DFT results

According to PBEsol, hexagonal CeSi2 (P6/mmm, No. 191) has a log10(TK in K) of 3.3, a Ce 4f⁰ weight in the Kondo model of 19 % and a 4f hybridization strength averaged over the 3 eV below the Fermi level of 100 meV.